First-principles data

r2SCAN+D3(BJ) gives a neutral S interstitial in H8CdC4N6S4 in P-1 (46-atom cell) a max. displacement of host atoms of 0.842 Å.